DFT results

Q: What does r2SCAN+rVV10 give for BaInGeF (P4/nmm)?
A: The hyperbolic window width is 0.49 eV and the average imaginary part of the interband relative permittivity (800–2500 nm) is 0.49.

Task: estimate the r2SCAN result for Pt2Th (I4/mmm, #139).
Answer: hyperbolic window width 0.00 eV and average imaginary part of the interband relative permittivity (800–2500 nm) 5.9

Task: estimate the r2SCAN+rVV10 result for BaTe5 (Cmmm, #65).
Answer: hyperbolic window width 0.00 eV and average imaginary part of the interband relative permittivity (800–2500 nm) 34

Task: estimate the r2SCAN result for CuS (P6_3mc, #186).
Answer: hyperbolic window width 0.00 eV and average imaginary part of the interband relative permittivity (800–2500 nm) 15

Q: What does r2SCAN give for InV4C3 (P6_3/mmc, #194)?
A: The hyperbolic window width is 0.00 eV and the average imaginary part of the interband relative permittivity (800–2500 nm) is 37.

Task: estimate the r2SCAN result for Au2PdLa (Pmmn, #59).
Answer: hyperbolic window width 0.00 eV and average imaginary part of the interband relative permittivity (800–2500 nm) 27